DFT results

GGA-PBE gives rutile niobium(IV) oxide (space group P42/mnm) a volume of the unit cell (6 atoms) of 72.11 Å³ and a volume per atom of 12.02 Å³. GGA-PBEsol gives Zn4S3Se (space group Cm) a volume of the unit cell of 319.2 Å³ and a number of atoms in the cell of 16. r²SCAN gives Nd4Ni2PbSb3 (space group R3m) a volume of the unit cell (hexagonal axes, 30 atoms) of 817.8 Å³. rev-vdW-DF2 predicts that CaBi (space group Fm-3m) has a volume of the unit cell (8 atoms) of 270.8 Å³.